Computed values

r²SCAN predicts that orthorhombic Ga2CrTeO8 (Cmmm, #65) (using the In2CrTeO8 cell parameters) has a magnetic moment of 0.17 μ_B/atom.
r2SCAN+rVV10 gives orthorhombic Cs4As3 (Cmcm, #63) a magnetic moment of 0.00 μ_B/atom.
r2SCAN+U predicts that tetragonal K3Cu2CoF9 (P4/mmm, #123) has a magnetic moment of 0.07 μ_B/atom.
r²SCAN predicts that NiO (Fm-3m) (spins alternating (001) planes) has a magnetic moment of 0.00 μ_B/atom.
r²SCAN gives orthorhombic V2W5Cr (Pbam, #55) a magnetic moment of 0.00 μ_B/atom.
LAK gives beta-FeSO4 (remark: in its own antiferromagnetic order) a magnetic moment of 0.00 μ_B/atom.
PBEsol predicts that MoW2FeS4 (P-1) has a magnetic moment of 0.42 μ_B/atom.
r²SCAN gives orthorhombic BaScHfAsSe3 (Pnma, #62) a magnetic moment of 0.00 μ_B/atom.
r2SCAN+rVV10 predicts that tetragonal Rb4NpSe5 (I4, #79) has a magnetic moment of 0.10 μ_B/atom.
r2SCAN+rVV10 predicts that rhombohedral Al2BiSb (R-3m, #166) has a magnetic moment of 0.00 μ_B/atom.
r²SCAN gives V9Mn2 (C2/m) a magnetic moment of 0.00 μ_B/atom.
optB88-vdW gives orthorhombic FeGe2SeTe2 (Immm, #71) (remark: not the ground state) a magnetic moment of 0.63 μ_B/atom.